Calculated properties

When SnS2 (P-3m1) is measured, the formation enthalpy is -154 kJ/mol (298 K). At the PBE0 level, 1T-tin disulfide shows an energy of formation of -0.4 eV/atom.

According to r²SCAN with HSE06 band edges, a H interstitial in La₃CuSiS₇ (P6₃) has a transition level above valence band (+1/-1) of 1.49 eV and a transition level below conduction band (+1/-1) of 1.18 eV.

At the LDA (VWN) level, TiRuAuSn (I4̄m2) shows a density of states within about 0.2 eV of the Fermi level of 0.867 states/eV per atom and a mean Fermi velocity of 2.390 10⁵ m/s.

According to r²SCAN+rVV10 shifted to the HSE06 gap, RbLiAg₂Br₄ (I222) has a refractive index at 589 nm (along a) of 2.01, a refractive index at 589 nm (along b) of 1.98 and a refractive index at 589 nm (along c) of 1.88.

At the r²SCAN+rVV10 with HSE06 band edges level, a Sc atom occupying a Mg lattice site in wurtzite magnesium telluride (P6₃mc) shows a transition level above valence band (+1/0) of 2.45 eV and a transition level below conduction band (+1/0) of 0.92 eV.

At the DFT-r2SCAN level, Ti4ZnGa5 (P4/m) shows a permittivity at 633 nm (ε1) of 3.9 and a permittivity at 633 nm (ε2) of 20.

According to r²SCAN+rVV10, Na₅InBr₆ (C2/m) has a mean Bader basin volume (Na) of 9.8 Å³, a mean Bader basin volume (In) of 28.9 Å³ and a mean Bader basin volume (Br) of 42.0 Å³.

At the r²SCAN with HSE06 band edges level, a Zn-on-As antisite in nowackiite (Cu₆Zn₃As₄S₁₂) (9b site (0.16, 0.12, 1.0), under growth conditions most favorable to the defect) shows a formation energy with Fermi level at valence band top (charge 0) of 1.21 eV and a formation energy with Fermi level at valence band top (charge -1) of 1.28 eV.

According to DFT-PBEsol, CdAlAsTe (R3m) has a hole mass (harmonic mean over directions) of 0.143 m_e, a shear modulus (Hill average) of 23.35 GPa, a Young's modulus (Hill average) of 61.15 GPa, an elastic constant C11 of 85.75 GPa and an elastic constant C12 of 34.48 GPa.

According to DFT-r2SCAN, the (331) facet of Ta₃Ga₂Si₄ (Fddd) has a surface energy of 2.1 J/m2.

According to DFT-r2SCAN, HoPt2Si2 (P4/nmm) has a states at the Fermi level of 0.44 per eV per atom.

At the DFT-r2SCAN level, SrAuO₂ (C2/m) shows a bulk over shear modulus of 2.66, a longitudinal sound speed of 4.09 km/s, a transverse sound speed of 2.05 km/s, a mean sound speed of 2.30 km/s, a Debye temperature of 272 K and a minimum lattice thermal conductivity of 0.72 W/(m K).

Experimentally, Au on GaSb has a Schottky barrier for electrons of 0.6 eV (n-type, not corrected for image-force lowering, internal photoemission yield) and a Schottky barrier for holes of 0.1 eV (p-type). According to r²SCAN with HSE06 band edges, Au on GaSb(110) (remark: this method failed a lab check: a barrier's change between two contacts on one III–V crystal; this method failed a lab check: a barrier's change between two nitrides or other such compounds on Si or Ge) has an electron barrier of 0.472 eV and a hole barrier of 0.0654 eV.

At the DFT-r2SCAN level, the (10-11) surface of D019 MoCo3 (P63/mmc) (ending in MoCo over 2 Co) shows a surface energy of 3.0 J/m2.

According to r²SCAN+rVV10 with HSE06 band edges, MgTe (112̄0) on top of LiTa₃O₈ (110) has a valence offset (film less substrate) of 3.01 eV and a conduction offset (film less substrate) of 1.22 eV.

According to r²SCAN+U, LiMnPu2O8 (Cmmm) has a net moment of 0.7 μB/atom.